Computed values

[r2SCAN] SrAg2P4O12 (space group P4/nbm): field gradient Vzz (Ag) = 9.05 ×10²¹ V/m², field gradient's asymmetry (Ag) = 0.71, field gradient Vzz (Sr) = 0.88 ×10²¹ V/m², field gradient's asymmetry (Sr) = 0.00, quadrupole coupling size (Sr) = 6.49 MHz, highest NQR line (Sr) = 1.08 MHz
[r2SCAN] InSr2Ge2 (space group P4/mbm, No. 127): field gradient Vzz (Sr) = 3.02 ×10²¹ V/m², field gradient's asymmetry (Sr) = 0.10, quadrupole coupling size (Sr) = 22.3 MHz, highest NQR line (Sr) = 3.71 MHz, field gradient Vzz (In) = -7.71 ×10²¹ V/m², field gradient's asymmetry (In) = 0.00